Computed values

| Formula | Space group | Method | Volume per atom [A^3/atom] |
|---|---|---|---|
| elpasolite K2LiScF6 | Fm-3m | r²SCAN0 | 13.2 |